Computed values

[G0W0@r2SCAN, with spin-orbit coupling where it matters, at 300 K] ScSiS₃ [P3̄1m]: DOS mass of holes m_dh from G0W0 quasiparticle bands = 4.51 m₀